Computed values

Q: What does PBEsol+U give for monoclinic Mg5ZnO6 (C2/m)?
A: The cell volume V (24 atoms) is 223.0 Å³.

Q: What does PBE+D3(BJ) give for 1T-HfSe2 (P-3m1)?
A: The unit-cell volume is 72.85 Å³ and the number of atoms in the cell is 3.

Task: estimate the PET-OMAD-S (machine-learned potential) result for beta-MoGe2.
Answer: cell volume 88.82 Å³ and number of atoms in the cell 6

Task: estimate the r²SCAN result for trigonal Sr2ScAsO6 (P-3m1).
Answer: cell volume V 370.2 Å³ and number of atoms in the cell 30

Task: estimate the MACE-MPA-0 (a learned potential that was trained on PBE), at its own relaxed structure and not DFT's result for D022 VPt3 (I4/mmm).
Answer: volume of the unit cell 119.8 Å³, number of atoms in the cell 8 and volume per atom 14.97 Å³

Q: What does r²SCAN give for tetragonal CsNbTeO6 (P4122)?
A: The volume of the unit cell (Z = 4) is 553.0 Å³.

Q: What does PBEsol give for orthorhombic CuPdNi2Al2 (Amm2)?
A: The unit cell volume (12 atoms) is 147.5 Å³.

Task: estimate the r2SCAN+D3(BJ)-ATM result for rhombohedral RbIBrCl (R3m).
Answer: conventional cell volume (hexagonal axes) 420.1 Å³ and number of formula units Z 3

Q: What does r²SCAN give for La2Al3Pb (Pmm2)?
A: The unit cell volume is 160.2 Å³ and the number of atoms in the cell is 6.

Task: estimate the r²SCAN result for tetragonal Rb2Mg2HF5 (P4/mmm).
Answer: cell volume V (10 atoms) 134.5 Å³ and volume per atom 13.45 Å³

Task: estimate the bond-order (force field) result for orthorhombic Cd3SeTe2 (Imm2).
Answer: conventional cell volume 380.6 Å³, number of atoms in the cell 12 and volume per atom 31.72 Å³

Task: estimate the PET-OMAD-S (machine-learned potential) result for In5Al3As5Sb3 (R3m).
Answer: unit-cell volume (hexagonal axes, 48 atoms) 1362 Å³ and volume per atom 28.38 Å³

Task: estimate the r2SCAN+SOC result for orthorhombic Ti2PdSiGe (Pmc21).
Answer: unit-cell volume 152.1 Å³, number of formula units Z 2 and volume per atom 15.21 Å³

Task: estimate the r2SCAN+rVV10 result for trigonal Nb3SeI3Cl4 (P3m1).
Answer: unit cell volume (11 atoms) 293.0 Å³

Task: estimate the r²SCAN result for rhombohedral CuAuO2 (R-3m).
Answer: unit cell volume (hexagonal axes) 141.1 Å³ and number of formula units Z 3

Task: estimate the r2SCAN+rVV10 result for rhombohedral CuAlP2Se6 (R3).
Answer: unit cell volume (hexagonal axes) 689.7 Å³ and number of formula units Z 3

Task: estimate the r2SCAN+rVV10 result for orthorhombic Sr2BiNbO6 (Pmm2).
Answer: unit cell volume (Z = 1) 165.1 Å³ and volume per atom 16.51 Å³

Task: estimate the PBEsol result for orthorhombic Cd2Be3S3Se2 (Imm2).
Answer: unit-cell volume (Z = 2) 380.0 Å³

Task: estimate the r²SCAN result for tetragonal LiCo2S2 (P4mm).
Answer: volume of the conventional unit cell (Z = 1) 80.50 Å³

Task: estimate the PBEsol result for monoclinic SbIn3S6 (P21/m).
Answer: cell volume V 455.2 Å³ and number of atoms in the cell 20

Q: What does PBEsol give for RuCu3Al4 (P4/mmm)?
A: The conventional cell volume (8 atoms) is 103.8 Å³.

Q: What does r²SCAN give for monoclinic CaAlNbO5 (Cc)?
A: The volume of the conventional unit cell is 402.9 Å³ and the number of atoms in the cell is 32.

Task: estimate the HSE06 result for orthorhombic Zn2Mg2S3Se (Pmm2).
Answer: cell volume V (8 atoms) 176.6 Å³

Q: What does r2SCAN+SOC give for monoclinic Cu2Ga2STe3 (C2)?
A: The volume of the conventional unit cell (16 atoms) is 398.8 Å³.